Crystal	Symmetry	Method	E_hull [meV/atom]	Volumetric mass density [g/cc]
KPu(PO4)2	C2/m	r²SCAN+U	67	4.12